crystal; space group; method; result
Sn2Bi2STe4; R3m; rVV10; "volume of the conventional unit cell (hexagonal axes, 27 atoms) 919.5 Å³; volume per atom 34.05 Å³"
GeSi3O8; P3; LDA; "volume of the conventional unit cell 192.0 Å³; number of formula units Z 1"
SrCN2; Pa-3; r2SCAN+rVV10; volume of the conventional unit cell (Z = 4) 250.4 Å³
MgZn4S3Te2; R3m; PET-OMat-S (machine-learned potential); "volume of the conventional unit cell (hexagonal axes) 735.4 Å³; number of formula units Z 3"